{"compound": "Cu6Sn5 with Au substituted for 5 of the 12 Cu atoms", "method": "r2SCAN", "relative formation volume [%]": -3.10, "enthalpy of formation [eV/atom]": -0.0977, "E(compound) − E(competing phases) [eV/atom]": 0.019}
{"compound": "bulk Cu9In4", "method": "r2SCAN", "relative formation volume [%]": -9.65, "enthalpy of formation [kJ/mol]": -28.5, "E(compound) − E(competing phases) [kJ/mol]": 18.6}
{"compound": "bulk Cu3Al", "method": "r2SCAN", "relative formation volume [%]": -4.10, "enthalpy of formation [kJ/mol]": -77.92, "E(compound) − E(competing phases) [kJ/mol]": -5.88, "Young's modulus of elasticity [GPa]": 141.700, "bulk modulus (K) [GPa]": 151.5, "modulus of rigidity (G) [GPa]": 52.7}
{"compound": "Cu6Sn5 with Pd substituted for 5 of the 12 Cu atoms", "method": "r2SCAN", "relative formation volume [%]": -6.35, "enthalpy of formation [eV/atom]": -0.286, "E(compound) − E(competing phases) [eV/atom]": 0.00023}
{"compound": "Cu6Sn5 with Al substituted for 2 of the 10 Sn atoms", "method": "r2SCAN", "relative formation volume [%]": -4.57, "enthalpy of formation [eV/atom]": -0.0567, "E(compound) − E(competing phases) [eV/atom]": 0.047}
{"compound": "bulk PtGa", "method": "r2SCAN", "relative formation volume [%]": -13.68, "enthalpy of formation [kJ/mol]": -130.40, "E(compound) − E(competing phases) [kJ/mol]": -11.04, "Young's modulus of elasticity [GPa]": 168.100, "bulk modulus (K) [GPa]": 191.4, "modulus of rigidity (G) [GPa]": 62.1}
{"compound": "AuSn4 with Fe on 2 of 4 Au sites and Bi on 8 of 16 Sn sites", "method": "r2SCAN", "remark": "it fails the test of stability", "relative formation volume [%]": -7.25, "enthalpy of formation [eV/atom]": 0.1000, "E(compound) − E(competing phases) [eV/atom]": 0.1514}
{"compound": "Cu10Sn3:Ni,Sb (4 Ni_Cu per 20 Cu sites, 2 Sb_Sn per 6 Sn sites)", "method": "r2SCAN", "relative formation volume [%]": -11.23, "enthalpy of formation [eV/atom]": -0.0192, "E(compound) − E(competing phases) [eV/atom]": 0.0703}
{"compound": "Cu3Sn with Zn substituted for 6 of the 30 Cu atoms", "method": "r2SCAN", "remark": "it fails the test of stability", "relative formation volume [%]": -7.95, "enthalpy of formation [eV/atom]": 0.0189, "E(compound) − E(competing phases) [eV/atom]": 0.077}
{"compound": "PtAl2:Ag,Pb (2 Ag_Pt per 7 Pt sites, 3 Pb_Al per 14 Al sites)", "method": "r2SCAN", "remark": "it fails the test of stability", "relative formation volume [%]": 7.13, "enthalpy of formation [eV/atom]": -0.527, "E(compound) − E(competing phases) [eV/atom]": 0.17}
{"compound": "CuGa2:Ni,Al (1 Ni_Cu per 7 Cu sites, 7 Al_Ga per 14 Ga sites)", "method": "r2SCAN", "remark": "it fails the test of stability", "relative formation volume [%]": -2.97, "enthalpy of formation [eV/atom]": -0.151, "E(compound) − E(competing phases) [eV/atom]": 0.055}
{"compound": "Ni2In3:Ag,Zn (4 Ag_Ni per 8 Ni sites, 6 Zn_In per 12 In sites)", "method": "r2SCAN", "relative formation volume [%]": -2.28, "enthalpy of formation [eV/atom]": -0.112, "E(compound) − E(competing phases) [eV/atom]": 0.045}
{"compound": "AuSn4 with Pd on 1 of 4 Au sites", "method": "r2SCAN", "relative formation volume [%]": -1.15, "enthalpy of formation [eV/atom]": -0.1182, "E(compound) − E(competing phases) [eV/atom]": 0.0219}
{"compound": "bulk AuAl", "method": "r2SCAN", "relative formation volume [%]": 2.63, "enthalpy of formation [kJ/mol]": -78.10, "E(compound) − E(competing phases) [kJ/mol]": -0.76, "Young's modulus of elasticity [GPa]": 90.200, "bulk modulus (K) [GPa]": 113.1, "modulus of rigidity (G) [GPa]": 33.0}
{"compound": "Ag3Sn with Au substituted for 7 of the 18 Ag atoms", "method": "r2SCAN", "relative formation volume [%]": -5.21, "enthalpy of formation [eV/atom]": -0.0602, "E(compound) − E(competing phases) [eV/atom]": 0.036}
{"compound": "Pd3In:Ni,Sb (7 Ni_Pd per 18 Pd sites, 2 Sb_In per 6 In sites)", "method": "r2SCAN", "remark": "it fails the test of stability", "relative formation volume [%]": -12.54, "enthalpy of formation [eV/atom]": -0.2836, "E(compound) − E(competing phases) [eV/atom]": 0.1022}
{"compound": "Cu7In3:Pd,Ga (3 Pd_Cu per 28 Cu sites, 1 Ga_In per 12 In sites)", "method": "r2SCAN", "relative formation volume [%]": -9.42, "enthalpy of formation [eV/atom]": -0.1115, "E(compound) − E(competing phases) [eV/atom]": 0.0267}
{"compound": "Cu5Sn4 with Pb substituted for 5 of the 12 Sn atoms", "method": "r2SCAN", "relative formation volume [%]": -5.27, "enthalpy of formation [eV/atom]": 0.0371, "E(compound) − E(competing phases) [eV/atom]": 0.064}
{"compound": "AuSn:Cu,In (1 Cu_Au per 10 Au sites, 2 In_Sn per 10 Sn sites)", "method": "r2SCAN", "relative formation volume [%]": 1.06, "enthalpy of formation [eV/atom]": -0.201, "E(compound) − E(competing phases) [eV/atom]": -0.00047}
{"compound": "Pd5Bi2:Pt,Zn (6 Pt_Pd per 20 Pd sites, 2 Zn_Bi per 8 Bi sites)", "method": "r2SCAN", "remark": "it fails the test of stability", "relative formation volume [%]": -11.59, "enthalpy of formation [eV/atom]": -0.2345, "E(compound) − E(competing phases) [eV/atom]": 0.0626}
{"compound": "Cu10Sn3 with Zn on 1 of 6 Sn sites", "method": "r2SCAN", "relative formation volume [%]": -7.36, "enthalpy of formation [eV/atom]": -0.00525, "E(compound) − E(competing phases) [eV/atom]": 0.023}
{"compound": "Cu3Sn with Sb substituted for 5 of the 10 Sn atoms", "method": "r2SCAN", "relative formation volume [%]": -10.72, "enthalpy of formation [eV/atom]": 0.0466, "E(compound) − E(competing phases) [eV/atom]": 0.0596}
{"compound": "Au10In3:Cu,Sb (2 Cu_Au per 20 Au sites, 1 Sb_In per 6 In sites)", "method": "r2SCAN", "relative formation volume [%]": -6.14, "enthalpy of formation [eV/atom]": -0.0901, "E(compound) − E(competing phases) [eV/atom]": 0.031}
{"compound": "PdSn3 with Bi on 10 of 24 Sn sites", "method": "r2SCAN", "remark": "it fails the test of stability", "relative formation volume [%]": -9.65, "enthalpy of formation [eV/atom]": -0.219, "E(compound) − E(competing phases) [eV/atom]": 0.089}